- AlBiAg2Se4 in No. 31: r²SCAN+rVV10 number of electrons in occupied 4d states per Ag atom 9.9, occupied Ag 4d band center relative to the valence band maximum -3.16 eV, number of electrons in occupied 6s states per Bi atom 1.9, occupied Bi 6s band center relative to the valence band maximum -10.72 eV, number of electrons in occupied 6p states per Bi atom 2.3, number of electrons in occupied 3p states per Al atom 1.7
- ordered Mo0.25W0.75Te2 in No. 187: PET-MAD-S 1.6 (machine-learned potential) (remark: doubtful: it includes the strain energy of another functional's geometry) alloy formation enthalpy from the P-6m2 parent compounds MoTe2 and WTe2 2.946 meV per atom
- RaOHBr in No. 62: r²SCAN + spin-orbit coupling valence-band spin splitting Δv 0.00 meV, valence-band spin-splitting coefficient α 0.00 eV Å, spin-splitting energy ΔE (CB) 0.00 meV, conduction-band spin-splitting coefficient α 0.00 eV Å
- MgBi2F12 in No. 2: r²SCAN+rVV10 ΔE_hull 0.0 meV per atom, crystal binding energy relative to isolated atoms 3.56 eV/atom, density 5.61 g/cm3, spin-orbit-corrected formation energy per atom -2.326 eV/atom
- ScMgZr2N in P4/mmm: r2SCAN ε1 at 633 nm 3.6, absorptive part ε2 of the complex permittivity for 633 nm light 16
- In2Ba4Te2Se5 in No. 127, point defect In_Ba, 4g site at (0.15, 0.66, 0), under growth conditions most favorable to the defect: r²SCAN+rVV10 with HSE06 band edges formation energy with the Fermi level at midgap 0.48 eV
- ordered Mg0.5Cd0.5S in No. 160: HSE06+D3 volume 20.7 Å³/atom
- AuCsTe in No. 51, neutral point defect Au_Cs, 24-atom simulation cell: evGW0@PBEsol theoretical widest DOS gap near the Fermi level EF 2.381 eV, theoretical E_gap (HOMO-LUMO) 2.381 eV